Computed values

crystal, symmetry, method, result
YAl3N4, "Pm-3m, #221", DFT-PBEsol, unit-cell volume (Z = 1) 82.44 Å³; volume per atom 10.31 Å³
La2Ru3Ge3, P4/nmm, DFT (r2SCAN), cell volume (16 atoms) 320.8 Å³; volume per atom 20.05 Å³